First-principles data

Compound, Symmetry, Functional, Cell volume (24 atoms) [Å³], Volume per atom [Å³]
YInGa2Al2N6, Cm, LDA, 299.4, 12.48